When hole carriers in C20H26O16Zn2 [P-1] is calculated with HSE06 + spin-orbit coupling (remark: The holes are so heavy that they may hop rather than move in bands, which the calculation assumes), the S (600 K, doping 1e+18 cm⁻³) is 717 μV K⁻¹, the S (600 K, doping 1e+19 cm⁻³) is 518 μV K⁻¹, the S (600 K, doping 1e+20 cm⁻³) is 318 μV K⁻¹ and the S (600 K, doping 1e+21 cm⁻³) is 102 μV K⁻¹.

We ran r2SCAN + spin-orbit coupling on holes in La2O2(O2) [C2/m] and found that its S (600 K, doping 1e+18 cm⁻³) is 830 μV K⁻¹, its S (600 K, doping 1e+19 cm⁻³) is 632 μV K⁻¹, its S (600 K, doping 1e+20 cm⁻³) is 434 μV K⁻¹ and its S (600 K, doping 1e+21 cm⁻³) is 240 μV K⁻¹.

We ran r2SCAN + spin-orbit coupling on hole carriers in perovskite CaPbO3 (remark: The undoped crystal's own electrons and holes change the coefficient by 10 μV/K or more up to 10¹⁸ per cm³ at 900 K, and the second set's often at heavier doping and lower temperature too. Those values hang on the gap, and on giving electrons and holes the same relaxation time. r2SCAN usually makes a gap too narrow. HSE06 gives these bands a gap of 1.70 eV) and found that its S (600 K, doping 1e+18 cm⁻³) is 754 μV K⁻¹, its S (600 K, doping 1e+19 cm⁻³) is 556 μV K⁻¹, its S (600 K, doping 1e+20 cm⁻³) is 360 μV K⁻¹ and its S (600 K, doping 1e+21 cm⁻³) is 175 μV K⁻¹.

When electrons in CuAlHfS4 [Imma] is calculated with r2SCAN + spin-orbit coupling (remark: The undoped crystal's own electrons and holes change the coefficient by 10 μV/K or more up to 10¹⁸ per cm³ at 600 K and up to 10¹⁹ at 900 K, and the second set's often at heavier doping and lower temperature too. Those values hang on the gap, and on giving electrons and holes the same relaxation time. r2SCAN usually makes a gap too narrow. HSE06 gives these bands a gap of 1.08 eV), the S (600 K, doping 1e+18 cm⁻³) is -243 μV K⁻¹, the S (600 K, doping 1e+19 cm⁻³) is -237 μV K⁻¹ and the S (600 K, doping 1e+20 cm⁻³) is -102 μV K⁻¹.

When electrons in Ba3WO6 [R-3] is calculated with HSE06 + spin-orbit coupling, the S (600 K, doping 1e+18 cm⁻³) is -683 μV K⁻¹, the S (600 K, doping 1e+19 cm⁻³) is -484 μV K⁻¹, the S (600 K, doping 1e+20 cm⁻³) is -288 μV K⁻¹ and the S (600 K, doping 1e+21 cm⁻³) is -102 μV K⁻¹.

We ran r2SCAN + spin-orbit coupling on conduction electrons in tetragonal BaMoO4 and found that its S (600 K, doping 1e+18 cm⁻³) is -803 μV K⁻¹, its S (600 K, doping 1e+19 cm⁻³) is -605 μV K⁻¹, its S (600 K, doping 1e+20 cm⁻³) is -407 μV K⁻¹ and its S (600 K, doping 1e+21 cm⁻³) is -215 μV K⁻¹.

When hole carriers in Y6MoO12 [R-3] is calculated with r2SCAN + spin-orbit coupling, the S (600 K, doping 1e+18 cm⁻³) is 823 μV K⁻¹, the S (600 K, doping 1e+19 cm⁻³) is 624 μV K⁻¹, the S (600 K, doping 1e+20 cm⁻³) is 426 μV K⁻¹ and the S (600 K, doping 1e+21 cm⁻³) is 227 μV K⁻¹.

When holes in MgPtO3 [R3c] is calculated with HSE06 + spin-orbit coupling, the S (600 K, doping 1e+18 cm⁻³) is 774 μV K⁻¹, the S (600 K, doping 1e+19 cm⁻³) is 575 μV K⁻¹, the S (600 K, doping 1e+20 cm⁻³) is 378 μV K⁻¹ and the S (600 K, doping 1e+21 cm⁻³) is 185 μV K⁻¹.

We ran HSE06 + spin-orbit coupling on conduction electrons in ordered Mg0.5Cd0.5Te0.5Se0.5 [I212121] and found that its S (600 K, doping 1e+18 cm⁻³) is -361 μV K⁻¹, its S (600 K, doping 1e+19 cm⁻³) is -176 μV K⁻¹ and its S (600 K, doping 1e+20 cm⁻³) is -56 μV K⁻¹.

When hole carriers in κ-Ga2O3 [Pna21] is calculated with HSE06 + spin-orbit coupling (remark: The holes are so heavy that they may hop rather than move in bands, which the calculation assumes), the S (600 K, doping 1e+18 cm⁻³) is 806 μV K⁻¹, the S (600 K, doping 1e+19 cm⁻³) is 608 μV K⁻¹, the S (600 K, doping 1e+20 cm⁻³) is 410 μV K⁻¹ and the S (600 K, doping 1e+21 cm⁻³) is 213 μV K⁻¹.

When hole carriers in Sr2SiS4 [P21/m] is calculated with r2SCAN + spin-orbit coupling, the S (600 K, doping 1e+18 cm⁻³) is 690 μV K⁻¹, the S (600 K, doping 1e+19 cm⁻³) is 492 μV K⁻¹, the S (600 K, doping 1e+20 cm⁻³) is 296 μV K⁻¹ and the S (600 K, doping 1e+21 cm⁻³) is 122 μV K⁻¹.

When electrons in BaGa2Sb2O7 [R32] is calculated with HSE06 + spin-orbit coupling, the S (600 K, doping 1e+18 cm⁻³) is -668 μV K⁻¹, the S (600 K, doping 1e+19 cm⁻³) is -470 μV K⁻¹, the S (600 K, doping 1e+20 cm⁻³) is -272 μV K⁻¹ and the S (600 K, doping 1e+21 cm⁻³) is -83 μV K⁻¹.